DFT results

formula  theory  remark  result
a-Si7Sb32Te61 (at.%)  r2SCAN+rVV10  a learned potential made the glass; this method failed its lab check; its conductivities tend to be low  Allen-Feldman thermal conductivity at 100 K 0.138 W/mK; Allen-Feldman thermal conductivity at 150 K 0.143 W/mK; Allen-Feldman thermal conductivity at 200 K 0.145 W/mK; Allen-Feldman thermal conductivity at 250 K 0.146 W/mK; Allen-Feldman thermal conductivity at 400 K 0.147 W/mK; Allen-Feldman thermal conductivity at 500 K 0.148 W/mK
amorphous B67Ca33 oxide  r2SCAN+rVV10  a learned potential made the glass; this method failed its lab check; its conductivities tend to be low  Allen-Feldman thermal conductivity at 600 K 0.890 W/mK
a-Si11C56O5H28 (at.%, mass density 1.690 g cm⁻³)  r2SCAN+rVV10  a learned potential made the glass; this method failed its lab check; its conductivities tend to be low  Allen-Feldman thermal conductivity at 100 K 0.276 W/mK; Allen-Feldman thermal conductivity at 150 K 0.397 W/mK; Allen-Feldman thermal conductivity at 200 K 0.490 W/mK; Allen-Feldman thermal conductivity at 250 K 0.563 W/mK; Allen-Feldman thermal conductivity at 400 K 0.699 W/mK; Allen-Feldman thermal conductivity at 500 K 0.751 W/mK
amorphous Ta55Nb45 oxide  r2SCAN+rVV10  a learned potential made the glass; the cells have voids; this method failed its lab check; its conductivities tend to be low  Allen-Feldman thermal conductivity at 100 K 0.342 W/mK; Allen-Feldman thermal conductivity at 150 K 0.459 W/mK; Allen-Feldman thermal conductivity at 200 K 0.541 W/mK; Allen-Feldman thermal conductivity at 250 K 0.601 W/mK; Allen-Feldman thermal conductivity at 400 K 0.703 W/mK; Allen-Feldman thermal conductivity at 500 K 0.737 W/mK
amorphous Al71La15Ba14 oxynitride with 32% N  r2SCAN+rVV10  a learned potential made the glass; this method failed its lab check; its conductivities tend to be low  Allen-Feldman thermal conductivity at 600 K 0.965 W/mK
a-HfO2–Nb2O5–La2O3–TiO2 (60.8 mol% HfO2, 13.9 mol% Nb2O5, 12.7 mol% La2O3, 12.7 mol% TiO2)  r2SCAN+rVV10  a learned potential made the glass; this method failed its lab check; its conductivities tend to be low  Allen-Feldman thermal conductivity at 100 K 0.401 W/mK; Allen-Feldman thermal conductivity at 150 K 0.550 W/mK; Allen-Feldman thermal conductivity at 200 K 0.661 W/mK; Allen-Feldman thermal conductivity at 250 K 0.742 W/mK; Allen-Feldman thermal conductivity at 400 K 0.874 W/mK; Allen-Feldman thermal conductivity at 500 K 0.916 W/mK
amorphous Al69Si31 oxide  r2SCAN+rVV10  a learned potential made the glass; this method failed its lab check; its conductivities tend to be low  Allen-Feldman thermal conductivity at 100 K 0.503 W/mK; Allen-Feldman thermal conductivity at 150 K 0.766 W/mK; Allen-Feldman thermal conductivity at 200 K 0.964 W/mK; Allen-Feldman thermal conductivity at 250 K 1.11 W/mK; Allen-Feldman thermal conductivity at 400 K 1.36 W/mK; Allen-Feldman thermal conductivity at 500 K 1.44 W/mK
amorphous In46Sn31Si17Ge6 oxide  r2SCAN+rVV10  a learned potential made the glass; this method failed its lab check; its conductivities tend to be low  Allen-Feldman thermal conductivity at 600 K 0.744 W/mK